[r2SCAN+D3(BJ)] TiNbSe4 (space group No. 10), biaxially strained by +2% in the (001) plane: D(E) averaged from about 0.2 eV below to about 0.2 eV above EF = 0.511 states/eV per atom, energy relative to the unstrained structure = 7.836 meV atom⁻¹, average in-plane stress (tensile positive) = 2.825 GPa
[r²SCAN] BaPt4Sn4 (space group No. 86): nearest-neighbour Pt–Sn distance = 2.68 Å, nearest-neighbour Ba–Pt distance = 3.39 Å
[HSE06] Mo4O11 (space group No. 1): calculated smallest direct gap = 0.63 eV
[r²SCAN] Zr3NbZn2 (space group P4/mmm): unsigned quadrupole coupling constant (QCC) of Zn = 2.47 MHz, highest ν_NQR(Zn) = 0.742 MHz
[r²SCAN] Y4RuCd (space group No. 216): wavelength at the reflectance minimum = 680 nm, dip reflectivity R_dip = 49 %
[r²SCAN] α-quartz SiO2 (space group P3221), Al on Si's site next to a vacancy of O: E_bind (energy released on pairing) for (Al_{Si}-V_{O}) (q = +1) formed from Al_{Si} (q = -1) + V_{O} (q = +2) = 2.88 eV, E_bind (energy released on pairing) for (Al_{Si}-V_{O}) (q = -1) formed from Al_{Si} (q = -1) + V_{O} (q = 0) = 0.06 eV
[r2SCAN+rVV10 shifted to the HSE06 gap] Rb2CaUTe4 (space group No. 10): index of refraction at 589 nm for light polarized 28° from the c-axis = 2.40, refractive index at 589 nm for light polarized along b = 2.65, refractive index at 589 nm for light polarized at 11° to a = 2.75
[r²SCAN] FeB-type manganese monoboride (space group No. 62): average interband ε2 from 800 to 2500 nm = 38.9, mean absorption cross section per unit volume of a small sphere in water at wavelengths from 700 to 1350 nm = 3.7 μm² per μm³, mean absorption cross section per unit volume of a small sphere in water at wavelengths from 400 to 700 nm = 14.2 μm² per μm³
[r²SCAN] Y6NiPd2 (space group No. 14): nearest-neighbour Y–Ni distance = 2.65 Å, nearest-neighbour Y–Pd distance = 2.85 Å
[r²SCAN] M-fergusonite lutetium niobate: average volume per atom = 11.9 A^3/atom
[HSE06+SOC] InAlO2 (space group R-3m), electrons: S (900 K, doping 1e+18 cm⁻³) = 78 μV/K, S (900 K, doping 1e+19 cm⁻³) = -98 μV/K, S (900 K, doping 1e+20 cm⁻³) = -242 μV/K, S (900 K, doping 1e+21 cm⁻³) = -108 μV/K
[r2SCAN+rVV10] Ag2MoBr6 (space group No. 148): largest atomic magnetic moment = 1.78 μ_B, volume magnetization μ0M = 0.10 T, energetic preference for ferromagnetism over the lowest-lying alternative ordering = 33 meV per magnetic atom
[r2SCAN+rVV10] C14H21NO3Si (space group P-1): energy above the convex hull = 315 meV atom⁻¹, E_coh = 4.54 eV/atom, density = 1.26 g/cm³
[r²SCAN] Ca3LaPt8 (space group No. 156): calculated bandgap = 0.00 eV
[r²SCAN] La2Ni2Sn (space group No. 71): average volume per atom = 22.3 A^3/atom
[G0W0+BSE] krypton (Kr) (space group No. 229): k (193 nm) = 0.000